Calculated properties

## Y2AuAg3 (P4mm)
PET-OMat-S (machine-learned potential) results
formation energy: -0.50 eV/atom

## monoclinic Ba2NiRuTe6 (P2_1/c)
r²SCAN results
formation energy: -0.95 eV/atom

## orthorhombic Pa2BeB10 (Pbam)
r²SCAN results
formation energy: -0.53 eV/atom

## monoclinic Sn2S3Se (C2/m)
vdW-DF-C09 results
remark: doubtful: it includes the strain energy of another functional's geometry
formation energy: -0.54 eV/atom

## cubic YPt4In (F-43m)
r2SCAN+rVV10 results
formation energy: -0.87 eV/atom

## In3Ga5O12 (Cm)
r²SCAN results
formation energy: -1.98 eV/atom

## D022 TaPt3
LDA results
formation energy: -0.73 eV/atom

## α-FeP4 (P2_1/c)
revPBE results
formation energy: -0.35 eV/atom

## tetragonal Rb2SiH5F (I4mm)
PBEsol results
formation energy: -0.72 eV/atom

## orthorhombic Ti6Nb2VZn3 (Cmmm)
SevenNet-l3i5 (machine-learned potential) results
formation energy: -0.12 eV/atom

## Zr2TiC2 (C2/m)
r²SCAN results
formation energy: -0.83 eV/atom

## Ba4N2HCl (R-3m)
r2SCAN+D3(BJ)-ATM results
formation energy: -1.18 eV/atom

## monoclinic La(CN2)F (P2_1/m)
r²SCAN results
formation energy: -1.89 eV/atom

## tetragonal Pb15TiO17 (I4mm)
r²SCAN results
formation energy: -1.44 eV/atom

## triclinic KNpSn2Cl8 (P-1)
r2SCAN+rVV10 results
formation energy: -1.78 eV/atom

## tetragonal HfBi4 (P4/mcc)
r2SCAN+rVV10 results
formation energy: -0.01 eV/atom